r2SCAN + spin-orbit coupling run on Zn3MoN4 (Pmn2_1) finished: spin splitting of the valence band = 0.00 meV, spin-splitting energy ΔE (CB) = 0.00 meV
r2SCAN + spin-orbit coupling run on Cs2PbGeCl6 (Fm-3m) finished: spin splitting of the valence band = 0.00 meV, α (VB spin splitting) = 0.00 eV Å, spin-orbit split-off energy of the conduction band = 1.05 eV, spin-splitting energy ΔE (CB) = 0.00 meV, CB spin-splitting coefficient α = 0.00 eV Å
r2SCAN + spin-orbit coupling run on C15H9Br3N2O2 (P1) finished: spin splitting of the valence band = 4 meV, spin-splitting energy ΔE (CB) = 0.00 meV
r2SCAN + spin-orbit coupling run on Na4MgTeO6 (C2) finished: spin splitting of the valence band = 13 meV, spin-splitting energy ΔE (CB) = 0.00 meV
r2SCAN + spin-orbit coupling run on CdGa4P4S (R3m) finished: spin splitting of the valence band = 0.00 meV, spin-splitting energy ΔE (CB) = 0.00 meV
r2SCAN + spin-orbit coupling run on TaHPo2 (R3m) finished: spin splitting of the valence band = 2 meV, spin-splitting energy ΔE (CB) = 160 meV
r2SCAN + spin-orbit coupling run on CsBiSiO4 (P2_1/m) finished: spin splitting of the valence band = 0.00 meV, α (VB spin splitting) = 0.00 eV Å, spin-splitting energy ΔE (CB) = 0.00 meV, CB spin-splitting coefficient α = 0.00 eV Å
r2SCAN + spin-orbit coupling run on NaZnHSe (R-3m) finished: spin splitting of the valence band = 0.00 meV, α (VB spin splitting) = 0.00 eV Å, spin-splitting energy ΔE (CB) = 0.00 meV, CB spin-splitting coefficient α = 0.00 eV Å
r2SCAN + spin-orbit coupling run on CsRb3Hg2Pb2 (Pm) finished: spin splitting of the valence band = 20 meV, spin-splitting energy ΔE (CB) = 110 meV, CB spin-splitting coefficient α = 1.1 eV Å